Computed values

Zr3PbN (Cmcm) by r²SCAN → bulk modulus 127 GPa
CaInGaO4 (Pnma) by HSE → calculated electronic band gap 4.15 eV
Fe2NiAu (P4mm) by r2SCAN + SOC → spin-only magnetisation 1.46 T
Tm$_2$Cu(SO$_4$)$_2$(TeO$_3$)$_2$ (P$\bar{1}$), temp. 600 K by r²SCAN → size of cubic forces relative to harmonic forces in per cent for classical thermal motion 19, percentage of the inverse lifetime of heat-carrying phonons due to four-phonon collisions 24, coherence contribution to lattice thermal conductivity in percent 36
Sr-Ca-Bi compound SrCa$_8$Bi$_6$ (R$\bar{3}$) by r2SCAN+rVV10 shifted to the HSE06 gap → calculated offset of the absorption onset above the band gap 0.35 eV, E$_{onset}$ (direct absorption, α = 10/μm) 2.08 eV, α$_{dir}$(589 nm) 12 per μm, photovoltaic efficiency limit of a 0.5 μm film from direct optical transitions 24.6 %
NaNb6Se8 (P-3) by r²SCAN → density ρ 6.53 g/cm3, energy above the lowest-energy combination of other phases 11 meV atom⁻¹, cohesive energy 5.03 eV/atom, total DOS at the Fermi energy 0.16 per eV per atom
CsSbP2S6 (P3), (0001) surface by r2SCAN+rVV10 (remark: may be polar) → surface energy per unit area 0.44 J m⁻²
Mg-Ga-Al compound Mg$_2$GaAl$_2$ (Cmmm) by r²SCAN → Ga quadrupolar coupling constant C$_Q$ (absolute value) 15.8 MHz, highest NQR transition frequency for Ga 7.94 MHz, Al-site V$_{zz}$ -1.13 ×10²¹ V/m², EFG asymmetry parameter η at the Al site 0.92, Al quadrupolar coupling constant C$_Q$ (absolute value) 4.01 MHz, highest NQR transition frequency for Al 1.07 MHz
amorphous Ti61La31Si8 oxide by r2SCAN with HSE06's shift (remark: a learned potential made the glass) → calculated E$_g$ (Tauc) 4.441 eV, refractive index n at λ = 633 nm 2.147
chalcopyrite CuAlTe$_2$(103)/tetragonal AgGaSe$_2$(103) interface by r2SCAN+rVV10 with HSE06 band edges (remark: not checked against measurements) → valence band discontinuity ΔE$_v$ (positive if higher in CuAlTe$_2$) 0.54 eV, conduction band discontinuity ΔE$_c$ (positive if higher in CuAlTe$_2$) 1.27 eV
Cs2BiOF5 (I4mm) by r2SCAN+D3(BJ)-ATM (remark: without LO-TO splitting) → highest Γ-point phonon frequency 687 cm-1
SrCa2Zn3 (P4/mmm) by PET-OMAD-S (machine-learned potential) → elastic tensor component C$_{44}$ 28.00 GPa, Poisson's ratio (Hill) 0.224, polycrystalline longitudinal sound velocity 4.017 km/s, transverse sound velocity v$_t$ of the polycrystalline aggregate 2.397 km/s, elastic Debye temperature θ$_D$ 270.4 K
wurtzite GaAs (P63mc), Zn on Ga's site by the study of a defect (r2SCAN, against HSE06's band edges) → formation energy of the defect with the Fermi level at mid-gap, under growth conditions that favour it -0.24 eV
potassium europium bromide KEuBr$_3$ (Cmcm) by r2SCAN+rVV10 → potassium 3p occupation number per atom 6.0, centroid of the occupied K 3p PDOS (E$_{VBM}$ = 0) -15.35 eV, europium 5d occupation number per atom 1.2, europium 4f occupation number per atom 7.0, centroid of the occupied Eu 4f PDOS (E$_{VBM}$ = 0) -0.10 eV, bromine 4p occupation number per atom 5.5
Ba$_2$OBrF (P3m1) by r2SCAN+rVV10 → mean atoms-in-molecules (AIM) basin volume for Ba 26.7 Å^3, mean atoms-in-molecules (AIM) basin volume for O 21.2 Å^3, mean atoms-in-molecules (AIM) basin volume for Br 39.9 Å^3, mean atoms-in-molecules (AIM) basin volume for F 15.6 Å^3
CrV(P$_2$O$_7$)$_2$ (P1) by r2SCAN+U → chromium 3d occupation number per atom 4.0, centroid of the occupied Cr 3d PDOS (E$_{VBM}$ = 0) -2.28 eV, vanadium 3d occupation number per atom 2.8, centroid of the occupied V 3d PDOS (E$_{VBM}$ = 0) -5.39 eV, phosphorus 3p occupation number per atom 1.1, centroid of the occupied P 3p PDOS (E$_{VBM}$ = 0) -6.36 eV
ZrIBr (P2$_1$/m) by r2SCAN+rVV10 shifted to the HSE06 gap → refractive index for 589 nm light polarised parallel to the c-axis 2.56, refractive index n$_b$ at 589 nm 3.15, n$_a$(589 nm) 3.56
bismuth indium sulfide Bi$_3$In$_4$S$_{10}$ (P$\bar{1}$), missing sulfur atom (v$_\text{S}$), 2i site at (0.37, 0.52, 0.9), under the growth conditions most favorable for the defect by r2SCAN with HSE06 band edges (remark: further charges may be stable) → defect formation energy at the valence band maximum (q = +4) -1.89 eV, defect formation energy at the valence band maximum (q = +3) -1.07 eV, defect formation energy at the valence band maximum (q = +2) -0.47 eV, defect formation energy at the valence band maximum (q = +1) 0.47 eV, defect formation energy at the valence band maximum (q = 0) 0.90 eV, defect formation energy at the valence band maximum (q = -1) 2.04 eV
La2Zn3Cd (P-6m2) by PET-OMat-S (machine-learned potential) (remark: doubtful: the cell and its end members may not have kept one structure) → enthalpy of mixing ΔH$_{mix}$ from the P6/mmm end members LaCd$_2$ and LaZn$_2$ 16.38 meV atom⁻¹
CaRhO$_6$Br (P312), +1.2% equibiaxial strain in (0001) by GGA-PBEsol → average volume per atom 12.6 Å³/atom
K4BaV2S8 (Ibam) by HSE → calculated electronic band gap 2.50 eV
sodium nickel indium oxide Na$_3$NiIn$_2$O$_6$ (C2/m) by r2SCAN+U → Ni-site V$_{zz}$ 6.39 ×10²¹ V/m², EFG asymmetry parameter η at the Ni site 0.12, Ni quadrupolar coupling constant C$_Q$ (absolute value) 25.0 MHz, highest NQR transition frequency for Ni 12.6 MHz, In-site V$_{zz}$ 6.15 ×10²¹ V/m², EFG asymmetry parameter η at the In site 0.81
magnesium cobalt arsenide Mg$_4$Co$_7$As$_6$ (Im$\bar{3}$m) by r²SCAN → ε$_2$^inter(0.5 eV) 20, ε$_2$^inter(0.75 eV) 27, ε$_2$^inter(1 eV) 39, ε$_2$^inter(1.25 eV) 28, ε$_2$^inter(1.5 eV) 24, ε$_2$^inter(2 eV) 22
La-Cu-Ag compound LaCuAg$_2$ (C2/c) by r²SCAN → lanthanum 5d occupation number per atom 2.5, lanthanum 5d band centre (filled states only, Fermi level at zero) -2.22 eV, lanthanum 4f occupation number per atom 0.2, lanthanum 4f band centre (filled states only, Fermi level at zero) -2.32 eV, copper 3d occupation number per atom 9.7, copper 3d band centre (filled states only, Fermi level at zero) -2.98 eV
ordered Hf$_{2.5}$Ti$_{2.5}$Ge$_3$ (Amm2) by r²SCAN → worst-axis ρ$_{0λ}$ 32.1 ×10⁻¹⁶ Ω m²
tetragonal Nd$_2$O$_2$Te(101)/cubic GaAs(111)A interface, lattice match 3 by r2SCAN+rVV10 with HSE06 band edges (remark: 4f levels left out) → valence band discontinuity ΔE$_v$ (positive if higher in Nd$_2$O$_2$Te) -0.818 eV, conduction band discontinuity ΔE$_c$ (positive if higher in Nd$_2$O$_2$Te) 0.0486 eV
AgAuSn4 (I-4m2) by r²SCAN → ε$_2$^inter(3 eV) 6.1, ε$_2$^inter(5 eV) 3.6
sodium promethium actinium sulfide Na$_3$Pm$_2$AcS$_6$ (C2/m) by r2SCAN+rVV10 → ΔE$_f$ -2.10 eV/atom
ordered GaSb$_{0.25}$As$_{0.75}$ (P$\bar{4}$3m) by r2SCAN+rVV10 → Ga-site V$_{zz}$ -0.98 ×10²¹ V/m², EFG asymmetry parameter η at the Ga site 0.00, Ga quadrupolar coupling constant C$_Q$ (absolute value) 4.06 MHz, highest NQR transition frequency for Ga 2.03 MHz, Sb-site V$_{zz}$ 0.00 ×10²¹ V/m², As-site V$_{zz}$ 2.59 ×10²¹ V/m²
Ca$_3$STe$_2$ (I4/mmm) by r²SCAN → calculated electronic band gap 2.01 eV
Cs2CrBrCl5 (Fmm2) by r2SCAN+U+rVV10 → average volume per atom 29.1 Å³/atom
Fm-3m YP(100) on Fm-3m CaS(100) by r2SCAN+rVV10 with HSE06 band edges (remark: this method failed a lab check: a barrier's change between two metals on one substrate) → electron barrier height 1.34 eV, hole barrier height 2.06 eV